Calculations on ZrCl3 [P63/mcm] (wavelength: 633, thickness: 10) with PBE yield a CIELAB b* of 23, a chroma C* of 37, a solar absorptance α_s (flat surface) of 73 %, a visible light transmittance of a 10 nm thick film of 98 % and a bandwidth of hyperbolic dispersion of 1.81 eV.
With r2SCAN+rVV10, we obtain for WOCl2 [C2/m] (wavelength: 760, thickness: 10) a CIELAB b* of 25, a chroma C* of 26, a solar absorptance α_s (flat surface) of 59 %, a visible light transmittance of a film 10 nm thick of 96 %, a bandwidth of hyperbolic dispersion of 1.26 eV and a difference in %R between polarizations (λ = 760 nm) of 78 points.